First-principles data

With r²SCAN+rVV10, we obtain for non-crystalline SiO₂–BaO (63 mol% SiO₂, 37 mol% BaO) (remark: a learned potential made the glass) a mass density (ρ) of 3.81 g cm⁻³.